First-principles data

monoclinic Na3B3O8H4 in Cc, no. 9 was studied in r2SCAN, where its n(H 1s) per atom summed over filled states equals 0.4, its H 1s-band center vs. VBM (occupied states) equals -6.11 eV, its n(B 2p) per atom summed over filled states equals 1.1, its B 2p-band center vs. VBM (occupied states) equals -4.94 eV, its n(O 2p) per atom summed over filled states equals 5.0 and its O 2p-band center vs. VBM (occupied states) equals -2.75 eV.
Within rMS-RPBEl, tetragonal GaFeY in P4/nmm, no. 129 is found to have a near-Fermi-level density of states (DOS, window half-width ≈ 0.2 eV) of 0.594 states/eV per atom.